Simulation summary

PbO$_2$ (lead(IV) oxide) (Pnnm), (010)-oriented surface, 12.5 Å film by SCAN+rVV10 → conduction band minimum below the vacuum level 7.6 eV
Y$_9$In$_3$O$_2$ (P$\bar{3}$m1) by r2SCAN → stiffness coefficient c$_{11}$ 132 GPa, stiffness coefficient c$_{12}$ 45.0 GPa, stiffness coefficient c$_{13}$ 37.4 GPa, stiffness coefficient c$_{33}$ 140 GPa, stiffness coefficient c$_{44}$ 38.5 GPa, stiffness coefficient c$_{14}$ -7.8 GPa
orthorhombic bismuth metasilicate (Cmc2$_1$), N-for-O substitution, site 4a at 0 0.48 0.7 by r2SCAN with HSE06 band edges → 300 K emission peak width (FWHM) for capture of a CBM electron by the 0 charge state 0.61 eV
SrSn$_2$F$_6$ (C2/c), p-type carriers by HSE06+SOC → highest power factor normalised by the relaxation time at 300 K 14 ×10¹⁰ W/(m K² s), highest power factor normalised by the relaxation time at 600 K 19 ×10¹⁰ W/(m K² s), highest power factor normalised by the relaxation time at 900 K 20 ×10¹⁰ W/(m K² s)
rutile MnF2 (P42/mnm) by r2SCAN+U → incompressibility 94 GPa [measured: bulk modulus = 86 GPa]
Ba2SiP2 (P21/c) by r2SCAN+SOC (remark: The undoped crystal's own electrons and holes change the coefficient by 10 μV/K or more up to 10¹⁸ per cm³ at 600 K and up to 10¹⁹ at 900 K, and the second set's often at heavier doping and lower temperature too. Those values, of which some even have their sign reversed, hang on the gap, and on giving electrons and holes the same relaxation time. r2SCAN usually makes a gap too narrow. HSE06 gives these bands a gap of 0.80 eV) → intrinsic conductivity per relaxation time σ/τ at 300 K along the least conductive axis 3.2e-05 ×10¹⁸ per Ω m s, intrinsic conductivity per relaxation time σ/τ at 600 K along the least conductive axis 0.018 ×10¹⁸ per Ω m s, intrinsic conductivity per relaxation time σ/τ at 900 K along the least conductive axis 0.19 ×10¹⁸ per Ω m s
RhSF (P2$_1$/c) by r2SCAN shifted to the HSE06 gap → theoretical E$_{onset}$ − E$_g$ 0.27 eV, direct absorption edge (α = 10 μm⁻¹) 2.14 eV, optical absorption coefficient for vertical transitions at a wavelength of 589 nm 6.6 per μm, theoretical maximum power conversion efficiency of a 0.5 μm thick solar cell from direct absorption 21.4 %
InAlPSb (P21/m) by PBEsol → lowest zone-centre optic mode frequency (negative when imaginary) 20.45 cm-1
C12H21BrO3 (P-1) by r2SCAN+rVV10 → V$_{zz}$ at the Br nucleus 65.8 ×10²¹ V/m², bromine electric field gradient (EFG) asymmetry parameter 0.03, magnitude of the Br quadrupole coupling constant 491 MHz, highest-frequency Br NQR line 246 MHz
Nb$_2$Mo$_3$ (R$\bar{3}$m) by PET-OMat-S (machine-learned potential) → lowest zone-centre optic mode frequency (negative when imaginary) 193.8 cm-1
Ag$_5$(PO$_4$)F$_2$ (Amm2), p-type carriers by r2SCAN+SOC (remark: The undoped crystal's own electrons and holes change the coefficient by 10 μV/K or more up to 10¹⁸ per cm³ at 300 K, up to 10¹⁹ at 600 K and up to 10²⁰ at 900 K, and the second set's often at heavier doping and lower temperature too. Those values, of which some even have their sign reversed, hang on the gap, and on giving electrons and holes the same relaxation time. r2SCAN usually makes a gap too narrow. HSE06 gives these bands a gap of 1.47 eV) → S (300 K, doping 1e+18 cm⁻³) 664 μV K⁻¹, S (300 K, doping 1e+19 cm⁻³) 477 μV K⁻¹, S (300 K, doping 1e+20 cm⁻³) 279 μV K⁻¹, S (300 K, doping 1e+21 cm⁻³) 92 μV K⁻¹
Li$_3$NdTb$_2$Se$_6$ (C2/m) by r2SCAN shifted to the HSE06 gap → long-wavelength limit of the optical refractive index n$_∞$ 2.48, ε$_∞$ 6.16, refractive index n (λ = 589 nm) 2.67, optical anisotropy Δn in the long-wavelength limit 0.111, Δn at 589 nm 0.150, direct absorption edge (α = 1 μm⁻¹) 3.31 eV
K$_3$NpO$_2$F$_5$ (I4$_1$/a) by r2SCAN+U → V$_{zz}$ at the O nucleus 3.38 ×10²¹ V/m², oxygen electric field gradient (EFG) asymmetry parameter 0.18, magnitude of the O quadrupole coupling constant 2.09 MHz, highest-frequency O NQR line 0.624 MHz
UNi4In (F-43m) by r2SCAN → theoretical band-gap energy (incl. SOC) 0.00 eV
(100) Mg$_2$B$_{24}$C surface (P$\bar{4}$n2), outermost layer 2 B, subsurface 2 B and B, from the bulk band edges by r2SCAN → conduction band minimum below the vacuum level 3.0 eV
ErMoB3 (P21/m) by r2SCAN → unscreened plasma frequency 3.45 eV, RMS Fermi velocity 5.12 ×10⁵ m/s, ρλ 22.4 ×10⁻¹⁶ Ω m², minimum plasma energy ħω_p 3.06 eV, largest principal value of ω$_p$ 4.01 eV, ρ × λ (best axis) 17.6 ×10⁻¹⁶ Ω m²
Ca$_6$Sn$_2$NF (Fm$\bar{3}$m) by AMSET without the carriers' screening of phonons (r2SCAN's bands fitted to HSE06's, with spin-orbit coupling) → μ$_p$ at 600 K from AMSET 126 cm2/V·s, peak thermoelectric power factor (PF) for holes calculated with AMSET at 600 K 15.7 μW/(cm K²), Seebeck coefficient calculated with AMSET at 600 K and a hole concentration of 10¹⁹ cm⁻³ 255 μV K⁻¹, dimensionless figure of merit at 600 K, optimized over hole concentration, for an assumed phonon thermal conductivity 0.59, AMSET hole mobility along the second-best axis at 600 K 126 cm2/V·s, Fröhlich scattering rate for holes in the pristine material at 600 K 69.9 per ps
Y$_2$Pt$_4$Ga$_3$ (Cmce) by r2SCAN → unscreened intraband plasma energy 3.48 eV, lowest principal unscreened plasma frequency 3.42 eV, ħω of the lowest plasmon 14.20 eV, plasmonic quality factor −ε$_1$/ε$_2$ at 633 nm 0.08, solar absorptance at zero transmittance 42 %, visible transmittance T$_{vis}$ at a film thickness of 10 nm 28 %
Nb$_{1.25}$Ta$_{0.75}$O$_5$ (C2/c), configurationally random alloy by HSE06 → E$_c$(k ≈ (0.17, 0.44, −0.08)) − E$_{VBM}$ 4.32 eV, gap from the valence-band maximum to the conduction-band edge at zone-boundary k = (0.5, 0.5, 0) 4.34 eV, E$_c$(k ≈ (0, 0.56, 0)) − E$_{VBM}$ 4.34 eV, gap from the valence-band maximum to the conduction-band edge at zone-boundary k = (1, 0, 0) 4.44 eV
Al$_5$O$_3$N$_3$ (Pmm2) by r2SCAN → stiffness coefficient c$_{44}$ 54.2 GPa, stiffness coefficient c$_{55}$ 137 GPa, stiffness coefficient c$_{66}$ 27.3 GPa
alpha-neodymium metaborate, Cl-for-O substitution, site 8f at 0.2 0.41 0.5, in the growth that favours it most by r2SCAN with HSE06 band edges → E$_{form}$ at the VBM (q = +1) -1.76 eV, E$_{form}$ at the VBM (q = 0) 3.82 eV, E$_{form}$ at the VBM (q = -1) 8.21 eV
amorphous O-Al (40 at.% Al, balance O), Bi-for-Al substitution, mean over sites by HSE06 (remark: this method failed its lab check; a learned potential made the glass) → ε(0/+) − E$_v$ 0.93 eV, E$_c$ − ε(0/+) 4.53 eV, ε(−/0) − E$_v$ 4.87 eV, E$_c$ − ε(−/0) 0.59 eV
Li4Hg2O3 (P4/mmm), (100) surface by r2SCAN → surface energy per unit area 0.5 J/m²
B2 TbZn by r2SCAN → R at λ = 450 nm 50 %, R at λ = 550 nm 51 %, R at λ = 633 nm 52 %, R at λ = 650 nm 52 %